First-principles data

- ZnMnCr in Imm2, No. 44: DFT (r2SCAN) energy above hull 0.0 meV/atom, cohesive energy 2.81 eV/atom, states at Fermi level 0.29 per eV per atom, unenhanced Sommerfeld coefficient 2.04 mJ/(mol K²), density 6.70 g/cm³